We ran r²SCAN on tetragonal Cu4YP3 (P4/mmm) and found that its C_abs/V of a small sphere in water (400–700 nm) is 12 μm²/μm³ and its C_abs/V of a small sphere in water (700–1350 nm) is 5.2 μm²/μm³.
When tetragonal Al5RhV (P4/mmm) is calculated with r²SCAN, the C_abs/V of a small sphere in water (400–700 nm) is 14 μm²/μm³ and the C_abs/V of a small sphere in water (700–1350 nm) is 6.8 μm²/μm³.
We ran r²SCAN on orthorhombic Sn3PtBa2 (Pmm2) and found that its C_abs/V of a small sphere in water (400–700 nm) is 15 μm²/μm³ and its C_abs/V of a small sphere in water (700–1350 nm) is 5.0 μm²/μm³.
When rhombohedral AlZn2Au4Sr (R-3m) is calculated with r²SCAN, the C_abs/V of a small sphere in water (400–700 nm) is 15 μm²/μm³ and the C_abs/V of a small sphere in water (700–1350 nm) is 2.9 μm²/μm³.
When tetragonal Ni4CaSi4 (I4/m) is calculated with r²SCAN, the C_abs/V of a small sphere in water (400–700 nm) is 12 μm²/μm³ and the C_abs/V of a small sphere in water (700–1350 nm) is 2.8 μm²/μm³.
We ran r²SCAN on trigonal Cu2YKP2 (P-3m1) and found that its C_abs/V of a small sphere in water (400–700 nm) is 12 μm²/μm³ and its C_abs/V of a small sphere in water (700–1350 nm) is 0.72 μm²/μm³.
When tetragonal Zn5Au3Sr2 (P-4m2) is calculated with r²SCAN, the C_abs/V of a small sphere in water (400–700 nm) is 25 μm²/μm³ and the C_abs/V of a small sphere in water (700–1350 nm) is 4.0 μm²/μm³.
When VNiAs2 (Pnma) is calculated with r²SCAN, the C_abs/V of a small sphere in water (400–700 nm) is 10 μm²/μm³ and the C_abs/V of a small sphere in water (700–1350 nm) is 4.6 μm²/μm³.